DFT results

When AgCl6Rb2Tl (space group P2_1/c) is calculated with r2SCAN+rVV10, the field gradient Vzz (Ag) is 0.91 ×10²¹ V/m² and the field gradient's asymmetry (Ag) is 0.69. When AgSnTb (space group P6_3mc) is calculated with DFT-r2SCAN, the field gradient Vzz (Ag) is 1.69 ×10²¹ V/m², the field gradient's asymmetry (Ag) is 0.00, the field gradient Vzz (Sn) is 6.08 ×10²¹ V/m² and the field gradient's asymmetry (Sn) is 0.00. We ran DFT-r2SCAN on AlGa2Ti9 (space group P4/mmm) and found that its field gradient Vzz (Ga) is -0.22 ×10²¹ V/m², its field gradient's asymmetry (Ga) is 0.00, its quadrupole coupling size (Ga) is 0.901 MHz, its highest NQR line (Ga) is 0.451 MHz, its field gradient Vzz (Al) is -0.27 ×10²¹ V/m² and its field gradient's asymmetry (Al) is 0.00. When Re6S11Sr2 (space group R-3c) is calculated with DFT-r2SCAN, the field gradient Vzz (Sr) is -3.99 ×10²¹ V/m², the field gradient's asymmetry (Sr) is 0.00, the quadrupole coupling size (Sr) is 29.4 MHz, the highest NQR line (Sr) is 4.90 MHz, the field gradient Vzz (Re) is 9.60 ×10²¹ V/m² and the field gradient's asymmetry (Re) is 0.51. We ran r2SCAN+rVV10 on C16H12AgClN2O4S (space group P-1) and found that its field gradient Vzz (Cl) is 0.80 ×10²¹ V/m², its field gradient's asymmetry (Cl) is 0.45, its quadrupole coupling size (Cl) is 1.58 MHz and its highest NQR line (Cl) is 0.818 MHz. We ran DFT-r2SCAN on AsPtSc (space group P-62m) and found that its field gradient Vzz (Sc) is -1.76 ×10²¹ V/m², its field gradient's asymmetry (Sc) is 0.76, its quadrupole coupling size (Sc) is 9.38 MHz and its highest NQR line (Sc) is 1.88 MHz. When InPaRu (space group C2/m) is calculated with DFT-r2SCAN, the field gradient Vzz (Ru) is 26.8 ×10²¹ V/m², the field gradient's asymmetry (Ru) is 0.04, the quadrupole coupling size (Ru) is 298 MHz, the highest NQR line (Ru) is 89.3 MHz, the field gradient Vzz (In) is 9.09 ×10²¹ V/m² and the field gradient's asymmetry (In) is 0.93. We ran DFT-r2SCAN on Ga5InMg4 (space group P4/mmm) and found that its field gradient Vzz (In) is 1.41 ×10²¹ V/m², its field gradient's asymmetry (In) is 0.00, its quadrupole coupling size (In) is 26.4 MHz and its highest NQR line (In) is 4.40 MHz.